Simulation summary

Calculations on Bi$_3$Sc$_4$Te (space group No. 221) with r2SCAN yield a cell volume V (Z = 1) of 214.0 Å³.
Calculations on GaAlCa$_2$As$_2$O$_2$ (space group No. 8) with PBEsol yield a cell volume (32 atoms) of 590.0 Å³.